- Ni2RhPt2 [I4mm, no. 107]: r2SCAN unit-cell volume (Z = 2) 133.1 Å³, volume per atom 13.31 Å³